Calculations on BaSrMgSbP in Cmc21, #36 (calculated at 600 K) with r²SCAN+rVV10 yield a median free path (heat carriers) of 15 nm, a median speed (heat carriers) of 2.0 km/s and a median lifetime (heat carriers) of 7.9 ps. Calculations on hafnium germanate in I41/amd, #141 (calculated at 300 K) with DFT-r2SCAN yield a median free path (heat carriers) of 50 nm, a median speed (heat carriers) of 3.2 km/s and a median lifetime (heat carriers) of 14 ps. Calculations on Ca8N4S in F-43m (at 600 K) with DFT-r2SCAN yield a median free path (heat carriers) of 15 nm, a median speed (heat carriers) of 3.3 km/s and a median lifetime (heat carriers) of 4.1 ps. Calculations on o-MgB12C2 (calculated at 600 K) with DFT-r2SCAN yield a median free path (heat carriers) of 24 nm, a median speed (heat carriers) of 6.9 km/s and a median lifetime (heat carriers) of 4.0 ps. With DFT-r2SCAN, we obtain for BaErCuS3 in Cmcm, #63 (calculated at 300 K) a median free path (heat carriers) of 19 nm, a median speed (heat carriers) of 1.7 km/s and a median lifetime (heat carriers) of 12 ps. Calculations on AgGeSiP3 in Cm (at 600 K) with DFT-r2SCAN yield a median free path (heat carriers) of 81 nm, a median speed (heat carriers) of 2.9 km/s and a median lifetime (heat carriers) of 25 ps. With r²SCAN+rVV10, we obtain for Y2SeS2 in Immm (at 600 K) a median free path (heat carriers) of 12 nm, a median speed (heat carriers) of 2.5 km/s and a median lifetime (heat carriers) of 5.5 ps. With DFT-r2SCAN, we obtain for chalcopyrite copper gallium sulfide in I-42d, #122 (calculated at 600 K) a median free path (heat carriers) of 90 nm, a median speed (heat carriers) of 2.8 km/s and a median lifetime (heat carriers) of 33 ps. Calculations on Ag2FeScO4 in P-3m1 (at 300 K) with r²SCAN+U yield a median free path (heat carriers) of 48 nm, a median speed (heat carriers) of 3.8 km/s and a median lifetime (heat carriers) of 13 ps. With DFT-r2SCAN, we obtain for CuFeCr4Se4S4 in F-43m, #216 (calculated at 300 K) a median free path (heat carriers) of 93 nm, a median speed (heat carriers) of 2.7 km/s and a median lifetime (heat carriers) of 27 ps. Calculations on SrZnV2O7 in P21/c, #14 (calculated at 300 K) with DFT-r2SCAN yield a median free path (heat carriers) of 19 nm, a median speed (heat carriers) of 2.8 km/s and a median lifetime (heat carriers) of 5.6 ps. Calculations on Ba2CuSi2O7 in P-421m, #113 (calculated at 300 K) with DFT-r2SCAN yield a median free path (heat carriers) of 30 nm, a median speed (heat carriers) of 2.4 km/s and a median lifetime (heat carriers) of 10 ps.